compound	space group	functional	result
Hf3NiPd2Ga3	P-6	r2SCAN	plasma energy ħω_p 1.59 eV; vF,rms 2.86 ×10⁵ m/s; resistivity–mean free path product (ρλ) 63.0 ×10⁻¹⁶ Ω m²; minimum plasma energy ħω_p 0.58 eV; maximum plasma energy ħω_p 2.64 eV; figure of merit ρλ along the optimal transport axis 23.9 ×10⁻¹⁶ Ω m²
Ti2CoNi	Amm2	r2SCAN	plasma energy ħω_p 3.24 eV; vF,rms 2.59 ×10⁵ m/s; resistivity–mean free path product (ρλ) 13.0 ×10⁻¹⁶ Ω m²; minimum plasma energy ħω_p 2.89 eV; maximum plasma energy ħω_p 3.65 eV; figure of merit ρλ along the optimal transport axis 10.9 ×10⁻¹⁶ Ω m²
Fe3ZnC	R-3m	r2SCAN	plasma energy ħω_p 2.69 eV; vF,rms 3.09 ×10⁵ m/s; resistivity–mean free path product (ρλ) 22.0 ×10⁻¹⁶ Ω m²; minimum plasma energy ħω_p 2.69 eV; maximum plasma energy ħω_p 2.69 eV; figure of merit ρλ along the optimal transport axis 21.8 ×10⁻¹⁶ Ω m²
La7Hf	Fm-3m	r2SCAN	plasma energy ħω_p 3.06 eV; vF,rms 2.67 ×10⁵ m/s; resistivity–mean free path product (ρλ) 15.8 ×10⁻¹⁶ Ω m²
Ag3Zn2Ga2	C2/m	r2SCAN	plasma energy ħω_p 7.76 eV; vF,rms 11.5 ×10⁵ m/s; resistivity–mean free path product (ρλ) 9.84 ×10⁻¹⁶ Ω m²; minimum plasma energy ħω_p 6.99 eV; maximum plasma energy ħω_p 8.21 eV; figure of merit ρλ along the optimal transport axis 8.83 ×10⁻¹⁶ Ω m²
TaV6Mo5	Cmmm	r2SCAN	plasma energy ħω_p 6.19 eV; vF,rms 4.78 ×10⁵ m/s; resistivity–mean free path product (ρλ) 6.98 ×10⁻¹⁶ Ω m²; minimum plasma energy ħω_p 5.45 eV; maximum plasma energy ħω_p 7.00 eV; figure of merit ρλ along the optimal transport axis 5.75 ×10⁻¹⁶ Ω m²
Ag2MgInTe4	I-4	r2SCAN+rVV10	plasma energy ħω_p 2.46 eV; vF,rms 3.62 ×10⁵ m/s; resistivity–mean free path product (ρλ) 30.9 ×10⁻¹⁶ Ω m²; minimum plasma energy ħω_p 2.44 eV; maximum plasma energy ħω_p 2.48 eV; figure of merit ρλ along the optimal transport axis 30.5 ×10⁻¹⁶ Ω m²
La7Co2Sn3	Cmmm	r2SCAN	plasma energy ħω_p 2.30 eV; vF,rms 3.78 ×10⁵ m/s; resistivity–mean free path product (ρλ) 38.8 ×10⁻¹⁶ Ω m²; minimum plasma energy ħω_p 0.90 eV; maximum plasma energy ħω_p 3.34 eV; figure of merit ρλ along the optimal transport axis 20.3 ×10⁻¹⁶ Ω m²
Rh10As4P	R-3m	r2SCAN	plasma energy ħω_p 5.85 eV; vF,rms 7.64 ×10⁵ m/s; resistivity–mean free path product (ρλ) 11.3 ×10⁻¹⁶ Ω m²; minimum plasma energy ħω_p 5.40 eV; maximum plasma energy ħω_p 6.06 eV; figure of merit ρλ along the optimal transport axis 10.6 ×10⁻¹⁶ Ω m²
YMgNi2Ga2	P-3m1	r2SCAN	plasma energy ħω_p 5.09 eV; vF,rms 5.11 ×10⁵ m/s; resistivity–mean free path product (ρλ) 10.7 ×10⁻¹⁶ Ω m²; minimum plasma energy ħω_p 3.47 eV; maximum plasma energy ħω_p 5.73 eV; figure of merit ρλ along the optimal transport axis 9.04 ×10⁻¹⁶ Ω m²
Ni8GeAs2	C2/m	r2SCAN	plasma energy ħω_p 3.62 eV; vF,rms 3.20 ×10⁵ m/s; resistivity–mean free path product (ρλ) 12.7 ×10⁻¹⁶ Ω m²; minimum plasma energy ħω_p 3.00 eV; maximum plasma energy ħω_p 4.10 eV; figure of merit ρλ along the optimal transport axis 10.2 ×10⁻¹⁶ Ω m²
Sc6IrTe2	P-62m	r2SCAN	plasma energy ħω_p 1.86 eV; vF,rms 1.81 ×10⁵ m/s; resistivity–mean free path product (ρλ) 28.7 ×10⁻¹⁶ Ω m²; minimum plasma energy ħω_p 1.36 eV; maximum plasma energy ħω_p 2.58 eV; figure of merit ρλ along the optimal transport axis 15.5 ×10⁻¹⁶ Ω m²
TmNi4Au	F-43m	r2SCAN	plasma energy ħω_p 3.17 eV; vF,rms 2.35 ×10⁵ m/s; resistivity–mean free path product (ρλ) 14.6 ×10⁻¹⁶ Ω m²; spin polarization of the current -5 %
YbZn2As2	P-3m1	r2SCAN	plasma energy ħω_p 1.06 eV; vF,rms 2.67 ×10⁵ m/s; resistivity–mean free path product (ρλ) 146 ×10⁻¹⁶ Ω m²; minimum plasma energy ħω_p 0.61 eV; maximum plasma energy ħω_p 1.22 eV; figure of merit ρλ along the optimal transport axis 117 ×10⁻¹⁶ Ω m²
MoPt3	I4/mmm	r2SCAN	plasma energy ħω_p 5.52 eV; vF,rms 5.21 ×10⁵ m/s; resistivity–mean free path product (ρλ) 8.75 ×10⁻¹⁶ Ω m²; minimum plasma energy ħω_p 3.99 eV; maximum plasma energy ħω_p 6.14 eV; figure of merit ρλ along the optimal transport axis 7.20 ×10⁻¹⁶ Ω m²
Co3Pt2Ga8	Cmmm	r2SCAN	plasma energy ħω_p 4.15 eV; vF,rms 5.82 ×10⁵ m/s; resistivity–mean free path product (ρλ) 18.0 ×10⁻¹⁶ Ω m²; minimum plasma energy ħω_p 3.39 eV; maximum plasma energy ħω_p 5.33 eV; figure of merit ρλ along the optimal transport axis 11.7 ×10⁻¹⁶ Ω m²
Y2Pd3AuSn4	P-4m2	r2SCAN	plasma energy ħω_p 5.12 eV; vF,rms 7.58 ×10⁵ m/s; resistivity–mean free path product (ρλ) 14.6 ×10⁻¹⁶ Ω m²; minimum plasma energy ħω_p 4.85 eV; maximum plasma energy ħω_p 5.25 eV; figure of merit ρλ along the optimal transport axis 13.7 ×10⁻¹⁶ Ω m²
La3SbAs2	Immm	r2SCAN+rVV10	plasma energy ħω_p 0.67 eV; vF,rms 3.42 ×10⁵ m/s; resistivity–mean free path product (ρλ) 395 ×10⁻¹⁶ Ω m²; minimum plasma energy ħω_p 0.64 eV; maximum plasma energy ħω_p 0.70 eV; figure of merit ρλ along the optimal transport axis 367 ×10⁻¹⁶ Ω m²
Ti3Zn2	I4/mmm	r2SCAN	plasma energy ħω_p 3.67 eV; vF,rms 3.19 ×10⁵ m/s; resistivity–mean free path product (ρλ) 13.1 ×10⁻¹⁶ Ω m²; minimum plasma energy ħω_p 2.29 eV; maximum plasma energy ħω_p 4.20 eV; figure of merit ρλ along the optimal transport axis 9.89 ×10⁻¹⁶ Ω m²
BaSrPd	P3m1	r2SCAN+rVV10	plasma energy ħω_p 2.04 eV; vF,rms 4.08 ×10⁵ m/s; resistivity–mean free path product (ρλ) 51.4 ×10⁻¹⁶ Ω m²; minimum plasma energy ħω_p 1.98 eV; maximum plasma energy ħω_p 2.16 eV; figure of merit ρλ along the optimal transport axis 44.3 ×10⁻¹⁶ Ω m²
CoNi3	I4/mmm	r2SCAN	plasma energy ħω_p 6.64 eV; vF,rms 4.41 ×10⁵ m/s; resistivity–mean free path product (ρλ) 6.71 ×10⁻¹⁶ Ω m²; minimum plasma energy ħω_p 6.25 eV; maximum plasma energy ħω_p 6.82 eV; figure of merit ρλ along the optimal transport axis 5.90 ×10⁻¹⁶ Ω m²
La2Ag3Al5	Ibam	r2SCAN	plasma energy ħω_p 3.67 eV; vF,rms 4.78 ×10⁵ m/s; resistivity–mean free path product (ρλ) 19.2 ×10⁻¹⁶ Ω m²; minimum plasma energy ħω_p 3.33 eV; maximum plasma energy ħω_p 3.93 eV; figure of merit ρλ along the optimal transport axis 17.8 ×10⁻¹⁶ Ω m²
Cu3Au8Ga2	P2/m	r2SCAN	plasma energy ħω_p 6.51 eV; vF,rms 9.11 ×10⁵ m/s; resistivity–mean free path product (ρλ) 11.2 ×10⁻¹⁶ Ω m²; minimum plasma energy ħω_p 6.08 eV; maximum plasma energy ħω_p 6.79 eV; figure of merit ρλ along the optimal transport axis 10.3 ×10⁻¹⁶ Ω m²
CaCuAgIn	F-43m	r2SCAN	plasma energy ħω_p 6.49 eV; vF,rms 8.84 ×10⁵ m/s; resistivity–mean free path product (ρλ) 10.9 ×10⁻¹⁶ Ω m²
YSc3Ga2	Pmc21	r2SCAN	plasma energy ħω_p 2.02 eV; vF,rms 2.45 ×10⁵ m/s; resistivity–mean free path product (ρλ) 31.5 ×10⁻¹⁶ Ω m²; minimum plasma energy ħω_p 1.56 eV; maximum plasma energy ħω_p 2.68 eV; figure of merit ρλ along the optimal transport axis 18.9 ×10⁻¹⁶ Ω m²
Sc4Mg2Zr	Cmmm	r2SCAN	plasma energy ħω_p 2.40 eV; vF,rms 2.42 ×10⁵ m/s; resistivity–mean free path product (ρλ) 22.5 ×10⁻¹⁶ Ω m²; minimum plasma energy ħω_p 1.33 eV; maximum plasma energy ħω_p 2.99 eV; figure of merit ρλ along the optimal transport axis 15.0 ×10⁻¹⁶ Ω m²
BaMg2Cu	Cmcm	r2SCAN	plasma energy ħω_p 3.58 eV; vF,rms 4.74 ×10⁵ m/s; resistivity–mean free path product (ρλ) 20.1 ×10⁻¹⁶ Ω m²; minimum plasma energy ħω_p 2.52 eV; maximum plasma energy ħω_p 4.30 eV; figure of merit ρλ along the optimal transport axis 14.2 ×10⁻¹⁶ Ω m²
BaSr2Pt	Cc	r2SCAN	plasma energy ħω_p 1.79 eV; vF,rms 2.79 ×10⁵ m/s; resistivity–mean free path product (ρλ) 46.5 ×10⁻¹⁶ Ω m²; minimum plasma energy ħω_p 1.60 eV; maximum plasma energy ħω_p 1.97 eV; figure of merit ρλ along the optimal transport axis 40.5 ×10⁻¹⁶ Ω m²
Zr2Rh5GaB2	P4/mbm	r2SCAN	plasma energy ħω_p 3.95 eV; vF,rms 4.67 ×10⁵ m/s; resistivity–mean free path product (ρλ) 15.7 ×10⁻¹⁶ Ω m²; minimum plasma energy ħω_p 1.89 eV; maximum plasma energy ħω_p 6.29 eV; figure of merit ρλ along the optimal transport axis 6.49 ×10⁻¹⁶ Ω m²
NdRu2Ge2	I4/mmm	r2SCAN	plasma energy ħω_p 4.48 eV; vF,rms 5.90 ×10⁵ m/s; resistivity–mean free path product (ρλ) 15.2 ×10⁻¹⁶ Ω m²; minimum plasma energy ħω_p 3.69 eV; maximum plasma energy ħω_p 5.74 eV; figure of merit ρλ along the optimal transport axis 9.97 ×10⁻¹⁶ Ω m²
primitive tetragonal LuRh4B4	-	r2SCAN	plasma energy ħω_p 3.79 eV; vF,rms 3.74 ×10⁵ m/s; resistivity–mean free path product (ρλ) 13.9 ×10⁻¹⁶ Ω m²; minimum plasma energy ħω_p 3.47 eV; maximum plasma energy ħω_p 3.94 eV; figure of merit ρλ along the optimal transport axis 13.3 ×10⁻¹⁶ Ω m²
BaPdPt	Imma	r2SCAN	plasma energy ħω_p 2.00 eV; vF,rms 3.68 ×10⁵ m/s; resistivity–mean free path product (ρλ) 49.1 ×10⁻¹⁶ Ω m²; minimum plasma energy ħω_p 1.67 eV; maximum plasma energy ħω_p 2.27 eV; figure of merit ρλ along the optimal transport axis 39.5 ×10⁻¹⁶ Ω m²